* Ta2O5 (Pmmn): DFT-r2SCAN phonon contribution to the entropy (T = 50 K) 9.8 J/(mol K), phonon contribution to the entropy (T = 100 K) 36.4 J/(mol K), phonon contribution to the entropy (T = 200 K) 93.8 J/(mol K), phonon contribution to the entropy (T = 298 K) 142.1 J/(mol K), phonon contribution to the entropy (T = 600 K) 245.7 J/(mol K), phonon contribution to the entropy (T = 1000 K) 329.7 J/(mol K) [experiment: Ta2O5 (phase not stated): standard entropy = 34.2 cal/(mol K) (298 K)]